Calculated properties

Cs3Tb2US6 (C2/m) by r²SCAN+rVV10 -> absolute local spin moment on U with SOC included and 4f moments omitted 2.43 Bohr magnetons, total spin moment without the 4f contribution (with SOC) 2.90 μB per formula unit
Er2PaRb2S6 (C2/m, no. 12) by r²SCAN+rVV10 -> absolute local spin moment on Pa with SOC included and 4f moments omitted 0.88 Bohr magnetons, total spin moment without the 4f contribution (with SOC) 0.95 μB per formula unit